Simulation summary

| compound | symmetry | theory | result |
|---|---|---|---|
| La₄Ni₂Ru | I4̄2d | r2SCAN+rVV10 | conventional cell volume 690.5 Å³; number of atoms in the cell 28 |
| Cd4Pd2GaAl | P-6m2 | r2SCAN-L | conventional cell volume 150.3 Å³; number of formula units Z 1; volume per atom 18.79 Å³ |
| W₃TcSi₈ | P4/mmm | r²SCAN | conventional cell volume (12 atoms) 159.5 Å³ |
| BaSnSO₆ | F4̄3m | LDA | conventional cell volume 439.3 Å³; number of formula units Z 4; volume per atom 12.20 Å³ |
| Rb₃Sb₇ | R3̄ | r2SCAN+rVV10 | conventional cell volume (hexagonal axes) 2478 Å³; number of atoms in the cell 60 |
| BaSbBr | P2₁/m | r2SCAN+rVV10 | conventional cell volume (Z = 2) 203.0 Å³; volume per atom 33.84 Å³ |
| C₁₂H₁₉NO₆ | P2₁ | r2SCAN+rVV10 | conventional cell volume 621.7 Å³; number of atoms in the cell 76 |
| Mg₆Co₂Ag | P3̄m1 | HSE12s | conventional cell volume (9 atoms) 170.2 Å³; volume per atom 18.91 Å³ |
| VCo | Pm3̄m | LDA | conventional cell volume 22.54 Å³; number of atoms in the cell 2 |
| Ca₃Mg₅C₁₆ | Fmmm | HSE06 | conventional cell volume 1395 Å³; number of atoms in the cell 96 |
| NaNSe₃ | R3̄c | PBEsol | conventional cell volume (hexagonal axes) 773.3 Å³; number of atoms in the cell 30 |
| ZnRe₂N₄ | P6₃/mmc | r²SCAN | conventional cell volume (28 atoms) 314.7 Å³ |
| Zr₂₄N₃₁ | R3 | r²SCAN | conventional cell volume (hexagonal axes, Z = 3) 1865 Å³; volume per atom 11.30 Å³ |
| Ba₂AgP | R3m | WC | conventional cell volume (hexagonal axes, 12 atoms) 433.8 Å³ |
| rhombohedral BiAlO3 | R3c | PBEsol | conventional cell volume (hexagonal axes, Z = 6) 329.9 Å³ |
| Hf3Zr3N4 | Cm | PET-OMat-S (machine-learned potential) | conventional cell volume 287.1 Å³; number of formula units Z 2 |